| Formula | Symmetry | Functional | Result |
|---|---|---|---|
| SrBa₃Ge₂ | P2₁/m | r2SCAN meta-GGA | unit cell volume 452.4 Å³; number of formula units Z 2 |
| Mo₂Ti | I4/mmm | r2SCAN+D4 | conventional cell volume 93.54 Å³; number of atoms in the cell 6 |
| La₄SeO₃ | Pm3̄m | DFT (PBEsol) | unit cell volume (Z = 1) 158.6 Å³ |
| NiTaSi₂ | I4/mmm | r2SCAN meta-GGA | volume of the conventional unit cell 107.0 Å³; number of atoms in the cell 8 |
| ordered Hf₀.₇₅Zr₀.₂₅Se₂ | P2/m | SevenNet-0+D3(BJ) (machine-learned potential) | unit cell volume 293.7 Å³; number of atoms in the cell 12 |
| ZnNi₉As₂ | P4/mmm | r2SCAN meta-GGA | unit-cell volume 133.0 Å³; number of atoms in the cell 12; volume per atom 11.09 Å³ |
| BaPd8P2 | C2/m | DFT (PBEsol) | unit cell volume 356.6 Å³; number of formula units Z 2; volume per atom 16.21 Å³ |
| Zr₂Sc₈CdMg | I4/mmm | HISS | cell volume V (24 atoms) 580.1 Å³ |
| BaSiO3 | P212121 | rigid-ion Morse (force field) | unit cell volume 329.2 Å³; number of formula units Z 4 |
| Sn2GeOsS4 | P1 | r2SCAN meta-GGA | unit cell volume (Z = 1) 173.0 Å³; volume per atom 21.63 Å³ |
| In₂RuLa₈ | C2/m | r2SCAN meta-GGA | cell volume (22 atoms) 697.0 Å³ |
| HfMoP | P-62m | r2SCAN meta-GGA | conventional cell volume 140.5 Å³; number of formula units Z 3 |